First-principles data

[phonons alone in PBEsol, with the spins held in order, at 300 K] Fe2Co (No. 139): phonon-limited electrical resistivity at 300 K = 2.25 micro-ohm cm, phonon-limited electron mean free path at 300 K = 66.9 nm
[phonons alone in r2SCAN, at 300 K] V4NiB4 (C2/m), spin-orbit: if heavy: phonon-limited electrical resistivity at 300 K = 25.71 micro-ohm cm, electron MFP at 300 K (r²SCAN, incl. SOC correction if any) = 5.9 nm